Q: What does r2SCAN+U give for Fe<sub>2</sub>ScSnO<sub>6</sub> in No. 1?
A: The stiffness coefficient c<sub>45</sub> is -5.6 GPa, the stiffness coefficient c<sub>46</sub> is -8.4 GPa and the stiffness coefficient c<sub>56</sub> is 3.6 GPa.

Task: estimate the r2SCAN+U result for Ca<sub>2</sub>Fe<sub>2</sub>O<sub>7</sub> in No. 74.
Answer: stiffness coefficient c<sub>11</sub> 280 GPa, stiffness coefficient c<sub>12</sub> 99.9 GPa, stiffness coefficient c<sub>13</sub> 69.7 GPa, stiffness coefficient c<sub>22</sub> 242 GPa, stiffness coefficient c<sub>23</sub> 94.2 GPa and stiffness coefficient c<sub>33</sub> 276 GPa

Q: What does r2SCAN give for Zr3InN in C2/m?
A: The stiffness coefficient c<sub>46</sub> is 0.1 GPa.

Q: What does r2SCAN give for Ag<sub>3</sub>CuS<sub>2</sub> in No. 1?
A: The stiffness coefficient c<sub>45</sub> is -8.8 GPa, the stiffness coefficient c<sub>46</sub> is 2.0 GPa and the stiffness coefficient c<sub>56</sub> is -1.9 GPa.